First-principles data

1. monoclinic Y2O3 (#12): r2SCAN+rVV10 volume of the conventional unit cell 408.9 Å³, number of atoms in the cell 30
2. orthorhombic ordered K0.25Rb0.25Li0.5I (#38): PET-MAD-S 1.6 (machine-learned potential) volume of the conventional unit cell (16 atoms) 617.4 Å³
3. orthorhombic Co2 Mg1 Ni2 Y1 (#44): r2SCAN+rVV10 cell volume 169.9 Å³, number of atoms in the cell 12
4. monoclinic Pb3 Se2 Sn3 Te4 (#12): HSE06 hybrid DFT unit cell volume (24 atoms) 762.3 Å³
5. Mo2PdIr5 (Amm2): PET-OMAD-S (machine-learned potential) unit cell volume 227.9 Å³, number of formula units Z 2
6. tetragonal CeC2 (#139): optB88-vdW volume of the conventional unit cell (6 atoms) 90.42 Å³
7. cubic In1 Ni4 U1 (#216): DFT (PBEsol) unit cell volume (24 atoms) 331.7 Å³
8. trigonal Eu4 O9 Ta2 (#164): PBE+U unit cell volume (15 atoms) 235.3 Å³